We ran HSE on Ga3AlAu2Rh4Mn2Ti4 (Fmm2, No. 42) and found that its unit cell volume is 902.9 Å³ and its number of formula units Z is 4.
We ran HSE on VTi4 (I4/m, No. 87) and found that its unit cell volume (Z = 2) is 165.5 Å³.
We ran MACE-MPA-0 (machine-learned potential) on Au6InO8 (Fm-3m) and found that its unit cell volume is 1020 Å³, its number of formula units Z is 4 and its volume per atom is 16.99 Å³.
When SrGe2 (I4/mmm, No. 139) is calculated with GGA-PBE, the unit cell volume (6 atoms) is 178.4 Å³.
When LuSmS3 (Cmcm, No. 63) is calculated with r²SCAN, the unit cell volume is 451.2 Å³ and the number of formula units Z is 4.
When CsAgCl2 (I4/mcm) is calculated with r²SCAN, the unit cell volume (Z = 4) is 540.3 Å³ and the volume per atom is 33.77 Å³.
When BiMnS2I (R3m) is calculated with r2SCAN+rVV10, the unit cell volume (hexagonal axes) is 392.9 Å³ and the number of atoms in the cell is 15.
We ran r²SCAN on Co4LaCaB4 (P4/mmm, No. 123) and found that its unit cell volume is 127.8 Å³, its number of formula units Z is 1 and its volume per atom is 12.78 Å³.
We ran HISS on In3Au4La (P4/mmm, No. 123) and found that its unit cell volume is 188.2 Å³, its number of atoms in the cell is 8 and its volume per atom is 23.53 Å³.
When Cd3ZnO4 (P-43m, No. 215) is calculated with GGA-PBE, the unit cell volume is 126.2 Å³, the number of formula units Z is 1 and the volume per atom is 15.78 Å³.
When Pt2ZnBaO6 (Amm2, No. 38) is calculated with GGA-PBEsol, the unit cell volume (20 atoms) is 252.5 Å³ and the volume per atom is 12.63 Å³.
When ZrHfS2Se2 (Pm, No. 6) is calculated with r2SCAN+D3(BJ), the unit cell volume is 287.4 Å³ and the number of atoms in the cell is 12.